Calculated properties

r2SCAN predicts that Y2Sc3S4 in P-3m1 has a formation energy of -1.9 eV/atom. r2SCAN+U gives monoclinic Rb2NpBr4F2 in C2/m a formation energy of -2.4 eV/atom.